Calculated properties

r2SCAN predicts that F_{O}-Nb_{Zr} in monoclinic zirconia [P2_1/c, No. 14] has a minimum energy found with respect to the nearest pair for charge +2 and defect–defect distance 3.61 Å of -0.16 eV, a minimum energy found with respect to the nearest pair for charge +2 and defect–defect distance 3.75 Å of -0.15 eV, a minimum energy found with respect to the nearest pair for charge +2 and defect–defect distance 3.96 Å of -0.11 eV, a minimum energy found with respect to the nearest pair for charge +2 and defect–defect distance 4.31 Å of -0.18 eV, a minimum energy found with respect to the nearest pair for charge +2 and defect–defect distance 4.57 Å of -0.15 eV and a minimum energy found with respect to the nearest pair for charge +2 and defect–defect distance 4.81 Å of -0.16 eV.
r2SCAN gives P_{N}-V_{N} in wurtzite gallium nitride a minimum energy found with respect to the nearest pair for charge +3 and defect–defect distance 4.5 Å of 0.29 eV.
r2SCAN predicts that Ca_{Ga}-Zn_{Ga} in beta-gallium oxide has a minimum energy found with respect to the nearest pair for charge -2 and defect–defect distance 4.47 Å of -0.05 eV.
r2SCAN gives N on O's site next to N on O's site in α-SnO [P4/nmm] a minimum energy found with respect to the nearest pair for charge -2 and defect–defect distance 3.81 Å of -0.07 eV and a minimum energy found with respect to the nearest pair for charge -2 and defect–defect distance 4.94 Å of -0.17 eV.
r2SCAN predicts that Ga_{Ge}-Sn_{Ge} in diamond-cubic germanium has a minimum energy found with respect to the nearest pair for charge -1 and defect–defect distance 4.01 Å of -0.08 eV, a minimum energy found with respect to the nearest pair for charge -1 and defect–defect distance 4.71 Å of -0.10 eV and a minimum energy found with respect to the nearest pair for charge -1 and defect–defect distance 5.68 Å of -0.09 eV.